Ga13 Nb5 (Cmmm, no. 65) | HSE06 + spin-orbit coupling | undoped Seebeck coefficient with scattering by density of states (300 K) -5 μV/K
tetragonal NH₆PO₄ | r2SCAN+rVV10 | magnetic moment 0.00 μB per atom